crystal  space group  theory  unit cell volume [Å³]  number of atoms in the cell
Sr2Ni3Sb4  P-4m2, #115  GGA-PBEsol  202.4  9